Calculations on Li2CuGe (P4/nmm) with r²SCAN yield a unit cell volume of 107.3 Å³ and a number of formula units Z of 2. With GGA-PBEsol, we obtain for BaMg3Pd2 (P6/mmm) a volume of the unit cell of 135.2 Å³, a number of atoms in the cell of 6 and a volume per atom of 22.53 Å³. Calculations on ZnHg3Te4 (Pmn21) with GGA-PBEsol yield a cell volume (16 atoms) of 524.7 Å³. With PBE+D3(BJ), we obtain for As2OSe2 (P4/nmm) a cell volume V (Z = 2) of 184.9 Å³. With r2SCAN+rVV10, we obtain for LiCu2B3S6 (I-42d) a volume of the unit cell of 676.3 Å³ and a number of atoms in the cell of 48. Calculations on Mn16PtCr7O32 (P-1) with HSE yield a unit cell volume (56 atoms) of 610.4 Å³ and a volume per atom of 10.90 Å³. With GGA-PBEsol, we obtain for Be5Se2Te3 (I-4m2) a volume of the conventional unit cell of 397.7 Å³ and a number of atoms in the cell of 20. With r²SCAN, we obtain for InB4O6 (R-3) a unit cell volume (hexagonal axes, Z = 6) of 812.5 Å³ and a volume per atom of 12.31 Å³. Calculations on GeSe (I4/m) with r2SCAN+rVV10 yield a volume of the unit cell of 447.2 Å³ and a number of formula units Z of 8. With EAM (force field), we obtain for PtCu (Pm-3m) a unit cell volume of 24.92 Å³, a number of formula units Z of 1 and a volume per atom of 12.46 Å³. With GGA-PBEsol, we obtain for Cs4Ca2Te3S (Cm) a unit-cell volume (20 atoms) of 903.4 Å³ and a volume per atom of 45.17 Å³. With HSE, we obtain for YO2 (C2/m) a volume of the unit cell of 153.7 Å³, a number of atoms in the cell of 12 and a volume per atom of 12.81 Å³. With AM05, we obtain for Ba2AlTaO6 (P4/mmm) a unit-cell volume (10 atoms) of 127.9 Å³. With r²SCAN, we obtain for Hf2V3Ag (R-3m) a unit-cell volume (hexagonal axes, 18 atoms) of 300.4 Å³. Calculations on Ge2ZrSiO6 (Pmm2) with GGA-PBEsol yield a unit cell volume (10 atoms) of 121.3 Å³. With GGA-PBE, we obtain for WC-type NbN a volume of the unit cell (2 atoms) of 21.89 Å³ and a volume per atom of 10.94 Å³.